Simulation summary

compound  symmetry  method  result
MnPO4  C2/c  r2SCAN+U  elastic constant (C11) 259 GPa; elastic constant (C12) 77.4 GPa; elastic constant (C13) 78.6 GPa; elastic constant (C22) 159 GPa; elastic constant (C23) 38.0 GPa; elastic constant (C33) 135 GPa
(NH4)2TiF5  Pnma  r2SCAN+U+rVV10  electron mass (along b) 8.5 m_e